Calculated properties

A manganese-on-holmium substitution in CsHoCdTe₃ (space group No. 63) was studied in r²SCAN+rVV10 with HSE06 band edges, where its N_unpaired (excluding 4f, q = 0) equals 4 and its N_unpaired (excluding 4f, q = -1) equals 5.

Within r²SCAN and r²SCAN+rVV10, Ca₃GeSe₄ (space group No. 25) (remark: signs depend on the cell's orientation) is found to have an electronic part of the linear electro-optic coefficient r51 of 12.2 pm/V, an electronic part of the linear electro-optic coefficient r33 of 4.19 pm/V, an electronic part of the linear electro-optic coefficient r13 of 10.1 pm/V, an electronic part of the linear electro-optic coefficient r42 of 0.60 pm/V and an electronic part of the linear electro-optic coefficient r23 of 0.67 pm/V.

Er6Cu16Al7 (space group Fm-3m) was studied in r2SCAN meta-GGA, where its rms atomic displacement of erbium per Cartesian direction at 298 K equals 0.077 Å, its rms atomic displacement of copper per Cartesian direction at 298 K equals 0.085 Å and its rms atomic displacement of aluminum per Cartesian direction at 298 K equals 0.079 Å.

Zn₅In₂Te₈ (space group No. 119) was studied in r²SCAN+rVV10 and r²SCAN, where its Fröhlich coupling constant α for electrons equals 0.355, its polaron binding energy for electrons equals 7.1 meV, its electron polaron mass equals 0.17 m_0, its dimensionless Fröhlich hole–phonon coupling constant equals 0.597, its binding energy of the hole polaron equals 12 meV and its mean polar LO phonon energy equals 20 meV.

V₇O₁₃ (space group No. 1) was studied in r²SCAN+U shifted to the HSE06 gap, where its RI at 589 nm (52° from the c axis) equals 3.10, its refractive index n at 29° from [100] (λ = 589 nm) equals 2.86 and its RI at 589 nm (41° from the c axis) equals 3.17.

Within HSE06 with spin–orbit coupling, p-type carriers in MgCd₂Te₃ (space group No. 9) is found to have an absolute Seebeck coefficient S(T = 900 K) at doping level N = 1e+18 cm⁻³ of 642 μV K⁻¹, an absolute Seebeck coefficient S(T = 900 K) at doping level N = 1e+19 cm⁻³ of 444 μV K⁻¹, an absolute Seebeck coefficient S(T = 900 K) at doping level N = 1e+20 cm⁻³ of 252 μV K⁻¹ and an absolute Seebeck coefficient S(T = 900 K) at doping level N = 1e+21 cm⁻³ of 91 μV K⁻¹.

PbMn(SO₄)₂ (space group No. 96) was studied in r²SCAN+U, where its 3p orbital population per S atom (occupied states) equals 1.2, its occupied S 3p band centre relative to the VBM equals -6.91 eV, its 2p orbital population per O atom (occupied states) equals 4.9 and its occupied O 2p band centre relative to the VBM equals -3.69 eV.

Y2SeS (space group R3m) was studied in r2SCAN meta-GGA, where its DOS at E_F equals 0.12 per eV per atom.

Within rVV10, C₃BrN (space group No. 11) is found to have a minimum optical phonon frequency ω_min at the Γ point (imaginary modes negative) of 39.83 cm^-1.

TaNiTi₂ (space group No. 123) was studied in HISS, where its elastic modulus C13 equals 142.5 GPa, its elastic modulus C33 equals 248.7 GPa, its elastic modulus C44 equals 97.68 GPa, its Voigt-Reuss-Hill Poisson ratio ν_VRH equals 0.309, its longitudinal sound velocity v_l (polycrystalline) equals 5.578 km/s and its transverse sound velocity v_t of the polycrystalline aggregate equals 2.930 km/s.

a hafnium silicate (100)/silver indium selenide (101) stack was studied in r²SCAN+rVV10 with HSE06 band edges, where its band offset VBM(HfSiO₄) − VBM(AgInSe₂) equals -3.17 eV and its band offset CBM(HfSiO₄) − CBM(AgInSe₂) equals 3.24 eV.

PdPt₃Te₈ (space group No. 12) was studied in r²SCAN+rVV10, where its 4d orbital population per Pd atom (occupied states) equals 9.1, its centre of gravity of the occupied Pd 4d states with respect to the Fermi energy equals -3.83 eV, its 5d orbital population per Pt atom (occupied states) equals 8.8, its centre of gravity of the occupied Pt 5d states with respect to the Fermi energy equals -4.26 eV, its 5s orbital population per Te atom (occupied states) equals 1.9 and its centre of gravity of the occupied Te 5s states with respect to the Fermi energy equals -11.93 eV.

Ba₂Sr₃CaTe₆ (space group No. 12) was studied in r²SCAN+rVV10, where its electron DOS effective mass equals 0.74 m_0, its conduction-band effective DOS at room temperature equals 1.6e+19 cm⁻³, its energy separation to the next conduction band equals 0.46 eV, its valence-band hole effective mass equals 0.68 m_0, its density-of-states mass m_d* for holes equals 1.1 m_0 and its N_v at room temperature equals 2.9e+19 cm⁻³.

C₁₆H₃₆Ag₂N₄O₅ (space group No. 5) was studied in r²SCAN+rVV10, where its modulus of elasticity in shear equals 3.6 GPa, its Young's modulus E equals 10.0 GPa, its Poisson coefficient equals 0.38, its volumetric mass density equals 1.80 g/cc, its bulk modulus (K) equals 12.7 GPa and its A^U equals 5.1.

TlSc(SO₄)₂ (space group No. 164) was studied in r²SCAN+rVV10, where its formation energy equals -2.03 eV per atom.

Within r2SCAN meta-GGA, BaSr₂Zn₃ (space group No. 123) is found to have a hyperbolic spectral bandwidth Δ(ħω) of 0.00 eV and an interband ε_2 averaged over 800–2500 nm of 29.

Ni₃Pd (space group No. 194) was studied in r2SCAN meta-GGA, where its elastic modulus c11 equals 336 GPa, its elastic modulus c12 equals 155 GPa, its elastic modulus c13 equals 118 GPa, its elastic modulus c33 equals 341 GPa and its elastic modulus c44 equals 42.7 GPa.

Within r2SCAN meta-GGA, Na₂PSeS₂ (space group No. 12) is found to have an electron DOS effective mass of 0.67 m_0, a conduction-band effective DOS at room temperature of 1.4e+19 cm⁻³, an energy separation to the next conduction band of 0.71 eV, a valence-band hole effective mass of 1.8 m_0, a density-of-states mass m_d* for holes of 4.2 m_0 and a N_v at room temperature of 2.1e+20 cm⁻³.

a CrY/amorphous zirconia gate stack was studied in r²SCAN with HSE06 band edges (remark: a learned potential made the glass; doubtful), where its hole injection barrier equals 4.34 eV.

Within r2SCAN meta-GGA, Sr3Cu4Zn4 (space group C2/m) is found to have a mean atomic volume of 21.5 Å^3/atom.

Within r²SCAN+rVV10, Cu₂ZnSiTe₄(001) deposited on CaNb₂O₄(100) is found to have a W_sep of 0.95 J/m2, a minimum distance across the interface d_min of 2.60 Å and an interface dipole Δ of 0.65 eV.

Within r²SCAN+U, CaMnTeO₆ (space group No. 163) is found to have a Curie–Weiss temperature of -6.8 K.

Within PBEsol+D3, a freestanding sheet of La₂GeI₂ (space group No. 164) (number of layers: 2) (remark: doubtful: the gap is so narrow that the bands may be inverted) is found to have a harmonic average of the effective mass of holes over crystal directions of 0.631 m_0.

Within HSE06 hybrid DFT, CsRbHgF₆ (space group No. 156) is found to have a calculated direct band gap of 2.59 eV and a calculated E_g^SOC of 2.49 eV.

Fd-3m Y2Ti2O7(110) on P4mm BaTiO3(110) was studied in r²SCAN+rVV10 with HSE06 band edges, where its band offset VBM(Y₂Ti₂O₇) − VBM(BaTiO₃) equals -0.12 eV and its band offset CBM(Y₂Ti₂O₇) − CBM(BaTiO₃) equals 1.10 eV.

BaZn₄Ga₂ (space group No. 65) was studied in r2SCAN meta-GGA, where its mean atomic volume equals 19.7 Å^3/atom.

Within r²SCAN with HSE06 band edges, interstitial H in Ca(OH)Cl (space group P63mc) is found to have a ZPL position for hole capture by a center of charge -1 of 3.55 eV, a lattice reorganization energy λ (h⁺ capture, initial q = -1) of 1.65 eV, an average vibrational quantum for hole capture by a center of charge -1 of 54 meV, a lower limit on the Huang–Rhys factor for hole capture by a center of charge -1 of 30.7, a classical activation energy for non-radiative capture of a hole by the defect with charge -1 of 0.55 eV and an emission peak energy for radiative hole capture in charge state -1 of 1.91 eV.

HfTiNi₂Cu₂Ga₂ (space group No. 115) was studied in r2SCAN meta-GGA, where its L* equals 71, its a* coordinate in CIELAB color space equals 2, its b* value equals -3 and its CIELAB chroma C* equals 4.

Sr₂BiSbO₆ (space group No. 12) was studied in r2SCAN meta-GGA (remark: without LO-TO splitting), where its ω_max(Γ) equals 683 cm^-1.

Ti₂Sn (space group No. 194) was studied in r2SCAN meta-GGA, where its Sn-site V_zz equals 3.52 ×10²¹ V/m² and its η of the EFG at Sn equals 0.00.

CdZnSeS (space group No. 160) was studied in derived from AMSET without the carriers' screening of phonons (r²SCAN's bands fitted to HSE06's, with spin-orbit coupling), and from the phonons' Boltzmann equation (r²SCAN), where its maximum p-type thermoelectric figure of merit at 600 K (κ_L scaled from 300 K) equals 0.11.

Bi₄In₉Ga₃S₂₄ (space group No. 6) was studied in r²SCAN+rVV10 shifted to the HSE06 gap, where its index of refraction for 589 nm light polarized perpendicular to the bc-plane equals 2.89, its refractive index n_c at 589 nm equals 2.92 and its index of refraction along b at a wavelength of 589 nm equals 2.99.